Simulation summary

With rev-vdW-DF2, we obtain for GePb10C3 [R3m] a volume of the conventional unit cell (hexagonal axes) of 1155 Å³, a number of formula units Z of 3 and a volume per atom of 27.50 Å³.
Calculations on IrNiSi4 [P4/mmm] with OFR2 yield a volume of the conventional unit cell (Z = 1) of 84.62 Å³.
With DFT (PBEsol), we obtain for HfZrCSi [P4/mmm] a volume of the conventional unit cell of 62.58 Å³ and a number of formula units Z of 1.
With SevenNet-l3i5+D3(BJ) (machine-learned potential), we obtain for SnSiGeAs4 [P2] a volume of the conventional unit cell of 338.8 Å³ and a number of atoms in the cell of 14.
With r2SCAN meta-GGA, we obtain for Hf2CrSi2 [C2/m] a volume of the conventional unit cell (Z = 4) of 328.6 Å³ and a volume per atom of 16.43 Å³.
With r2SCAN meta-GGA, we obtain for Ba3GeS5 [P-43m] a volume of the conventional unit cell (Z = 1) of 290.8 Å³ and a volume per atom of 32.31 Å³.
With PET-OMat-S (machine-learned potential), we obtain for InP [I-4m2] a volume of the conventional unit cell (4 atoms) of 105.8 Å³ and a volume per atom of 26.46 Å³.
Calculations on chalcopyrite NaPN2 [I-42d] with PET-OMAD-S (machine-learned potential) yield a volume of the conventional unit cell of 173.3 Å³ and a number of atoms in the cell of 16.
With r2SCAN+U, we obtain for HfTi3O5 [P1] a volume of the conventional unit cell (108 atoms) of 1218 Å³.
Calculations on Mg4CrPd15 [P4/mmm] with r2SCAN meta-GGA yield a volume of the conventional unit cell of 302.2 Å³, a number of formula units Z of 1 and a volume per atom of 15.11 Å³.
Calculations on TiWCo4 [F-43m] with DFT (PBE) yield a volume of the conventional unit cell of 289.9 Å³ and a number of atoms in the cell of 24.
Calculations on C7H4BrNO [P21] with r2SCAN+D3(BJ)-ATM yield a volume of the conventional unit cell (Z = 2) of 324.7 Å³.
Calculations on Ni2PdSn4 [C2/m] with r2SCAN+rVV10 yield a volume of the conventional unit cell (14 atoms) of 263.6 Å³ and a volume per atom of 18.83 Å³.
Calculations on LuSBr [Pmmn] with r2SCAN+rVV10 yield a volume of the conventional unit cell of 165.4 Å³ and a number of formula units Z of 2.
With PET-OMat-S (machine-learned potential), we obtain for TaNb3TiN5 [P3m1] a volume of the conventional unit cell of 108.4 Å³ and a number of atoms in the cell of 10.
Calculations on VCu2 [Immm] with DFT (PBEsol) yield a volume of the conventional unit cell (6 atoms) of 70.87 Å³ and a volume per atom of 11.81 Å³.
With MACE-MPA-0+D3(BJ) (machine-learned potential), we obtain for Hf2Pt2S3Se5 [P3m1] a volume of the conventional unit cell (12 atoms) of 258.1 Å³ and a volume per atom of 21.51 Å³.
With r2SCAN+SOC, we obtain for HfVGa [Imma] a volume of the conventional unit cell (Z = 4) of 196.5 Å³ and a volume per atom of 16.37 Å³.
With r2SCAN meta-GGA, we obtain for Mg2Ag3In [Cmmm] a volume of the conventional unit cell of 444.9 Å³ and a number of formula units Z of 4.
Calculations on Co4Hf2SiGe3 [Amm2] with r2SCAN meta-GGA yield a volume of the conventional unit cell of 277.7 Å³, a number of formula units Z of 2 and a volume per atom of 13.89 Å³.
With optB88-vdW, we obtain for ScHfMo4 [F-43m] a volume of the conventional unit cell of 431.1 Å³, a number of formula units Z of 4 and a volume per atom of 17.96 Å³.
With r2SCAN meta-GGA, we obtain for Au4Cu3 [Immm] a volume of the conventional unit cell (14 atoms) of 209.9 Å³.
Calculations on V2P2O7 [P21/c] with r2SCAN+U yield a volume of the conventional unit cell of 244.2 Å³, a number of formula units Z of 2 and a volume per atom of 11.10 Å³.
With r2SCAN+rVV10, we obtain for AgSbSe [P-1] a volume of the conventional unit cell of 318.7 Å³ and a number of atoms in the cell of 12.
With r2SCAN+D4, we obtain for AlGeS [R-3m] a volume of the conventional unit cell (hexagonal axes, 18 atoms) of 399.1 Å³.
Calculations on Rh2HfIn [I4/mmm] with r2SCAN meta-GGA yield a volume of the conventional unit cell of 133.0 Å³ and a number of formula units Z of 2.
With DFT (PBEsol), we obtain for Fe3As [Pm-3n] a volume of the conventional unit cell (Z = 2) of 93.24 Å³.
Calculations on HgZn3Se4 [I-42m] with HSE06 hybrid DFT yield a volume of the conventional unit cell of 393.1 Å³ and a number of formula units Z of 2.
With DFT-LDA, we obtain for cubic perovskite rubidium cobalt fluoride a volume of the conventional unit cell of 63.90 Å³ and a number of atoms in the cell of 5.
Calculations on beta-NaFeO2-type magnesium silicon nitride with DFT-LDA yield a volume of the conventional unit cell of 166.9 Å³ and a number of formula units Z of 4.
With HSE06 hybrid DFT, we obtain for ScRhPtPd [Pmmm] a volume of the conventional unit cell of 61.22 Å³ and a number of atoms in the cell of 4.
With r2SCANh, we obtain for Na2POF5 [Imm2] a volume of the conventional unit cell of 258.9 Å³, a number of atoms in the cell of 18 and a volume per atom of 14.38 Å³.